DFT results

- Cu2BeSiTe4 (I-4), Ta on Si's site: the study of a defect in HSE06 (with r2SCAN's lattice and size correction) HSE06 depth of the Ta donor level below the CBM 0.98 eV, HSE06 defect acceptor level above the VBM 1.10 eV, deepest defect transition level measured from the nearer of the VBM and CBM (HSE06) 0.48 eV